{"compound": "monoclinic La6CO2N3", "space_group": "C2/m, #12", "method": "r2SCAN meta-GGA", "wavelength (dip in reflectance) [nm]": 650, "reflectance (dip in reflectance) [%]": 16}
{"compound": "half-Heusler ZrCoSb", "method": "r2SCAN meta-GGA", "density [g/cm³]": 8.09, "energy above competing phases [meV/atom]": -222, "cohesive energy [eV/atom]": 5.09}
{"compound": "tetragonal Li4Pt2CdZn", "space_group": "P-4m2, #115", "method": "r2SCAN meta-GGA", "volume [Å³/atom]": 14.7}
{"compound": "orthorhombic Ni2Co3Ru5", "space_group": "Amm2, #38", "system": "Amm2-type order, 30% pairs of dissimilar atoms", "method": "OFR2", "net moment [μB/atom]": 0.61}
{"compound": "tetragonal Rb2Mg2HF5", "space_group": "P4/mmm, #123", "method": "r2SCAN meta-GGA", "energy of formation [eV/atom]": -3.00}
{"compound": "Li3Y3MnS8", "space_group": "R-3m", "method": "r2SCAN meta-GGA", "energy above hull [meV/atom]": 48, "cohesive energy [eV/atom]": 4.74, "density [g/cm³]": 3.21}
{"compound": "hexagonal Fe3GaC2", "space_group": "P63/mmc, #194", "method": "HSE06 hybrid DFT", "remark": "doubtful", "volume [Å³/atom]": 10.1}
{"compound": "Ni2Si/Si(111) interface, with segregated Bi", "method": "r2SCAN meta-GGA", "interface energy [J/m²]": 1.05}
{"compound": "monoclinic TaS3", "space_group": "P21/m, #11", "method": "r2SCAN+rVV10", "remark": "metallic, and in good metals electrons carry most of the heat", "bulk over shear modulus": 1.48, "longitudinal sound speed [km/s]": 3.84, "transverse sound speed [km/s]": 2.29, "mean sound speed [km/s]": 2.54, "Debye temperature [K]": 285, "minimum lattice thermal conductivity [W/(m K)]": 0.66}
{"compound": "rhombohedral V8W5", "space_group": "R-3m, #166", "method": "r2SCAN meta-GGA", "mean Bader charge (V) [e]": 0.40, "mean Bader charge (W) [e]": -0.64}
{"compound": "hexagonal Ti4GaSnN2", "space_group": "P-6m2, #187", "method": "r2SCAN meta-GGA", "mean Bader basin volume (Ti) [Å³]": 9.9, "mean Bader basin volume (Ga) [Å³]": 21.4, "mean Bader basin volume (Sn) [Å³]": 24.2, "mean Bader basin volume (N) [Å³]": 11.7}
{"compound": "tetragonal YV2Ge2", "space_group": "I4/mmm, #139", "method": "r2SCAN meta-GGA", "remark": "without LO-TO splitting", "top optical phonon [cm-1]": 299}
{"compound": "tetragonal Mg5S4Te", "space_group": "I-4, #82", "method": "DFT-LDA", "calculated band gap [eV]": 2.85}
{"compound": "C12H11N3O7", "space_group": "P-1", "method": "r2SCAN+rVV10", "mean electron mass [m_e]": 9.00}
{"compound": "LiMnCl4", "space_group": "P-1", "method": "r2SCAN+U+rVV10", "field gradient Vzz (Li) [×10²¹ V/m²]": -0.034, "field gradient's asymmetry (Li)": 0.63, "quadrupole coupling size (Li) [MHz]": 0.033, "highest NQR line (Li) [MHz]": 0.018, "field gradient Vzz (Mn) [×10²¹ V/m²]": -0.72, "field gradient's asymmetry (Mn)": 0.38}
{"compound": "Rb3SeF7", "space_group": "P4/mbm", "method": "r2SCAN meta-GGA", "calculated band gap [eV]": 4.73}
{"compound": "tetragonal Co2NiGeSi2", "space_group": "P4/mmm, #123", "method": "MS0", "net moment [μB/atom]": 0.25}
{"compound": "In7Sn5", "space_group": "Pmm2", "method": "r2SCAN meta-GGA", "mean Bader charge (In) [e]": 0.05, "mean Bader charge (Sn) [e]": -0.07}
{"compound": "tetragonal AgBiF4", "space_group": "P4/mmm, #123", "system": "O(F) center", "method": "r2SCAN with HSE06 band edges", "remark": "further charges may be stable", "zero phonon line (electron capture at charge 0) [eV]": 2.11, "relaxation energy (electron capture at charge 0) [eV]": 1.28, "mean phonon energy (electron capture at charge 0) [meV]": 42, "lower bound on the Huang Rhys factor (electron capture at charge 0)": 30.2, "classical barrier to nonradiative capture (electron capture at charge 0) [eV]": 0.14, "emission peak if radiative (electron capture at charge 0) [eV]": 0.83}
{"compound": "rhombohedral Mg3Hg", "space_group": "R32, #155", "method": "r2SCAN meta-GGA", "states at the Fermi level per eV per atom of its element (Hg 5d)": 0.015}
{"compound": "cubic Ca4As2Te", "space_group": "Fd-3m, #227", "method": "r2SCAN+rVV10", "quadrupole coupling size (As) [MHz]": 28.4, "highest NQR line (As) [MHz]": 14.2, "field gradient Vzz (Te) [×10²¹ V/m²]": 0.00}
{"compound": "Rh3PdB2", "space_group": "C2/m", "method": "r2SCAN meta-GGA", "nearest neighbours (Rh–B) [Å]": 2.05, "nearest neighbours (Pd–B) [Å]": 2.19}
{"compound": "Ti3FePt12", "space_group": "P4/mmm", "method": "r2SCAN meta-GGA", "states at Fermi level with spin-orbit coupling [per eV per atom]": 0.33, "cohesive energy with spin-orbit coupling [eV/atom]": 5.78}
{"compound": "monoclinic MgPd3B", "space_group": "Cm, #8", "method": "r2SCAN meta-GGA", "colour CIELAB (L*)": 75, "colour CIELAB (a*)": 3, "colour CIELAB (b*)": 0.00, "colour CIELAB (C*)": 3}